Calculated properties

Within r²SCAN+rVV10, PdNb<sub>2</sub>Se<sub>6</sub> (palladium niobium selenide) (C2/m, no. 12) is found to have a cell volume V of 399.7 Å³ and a number of formula units Z of 2.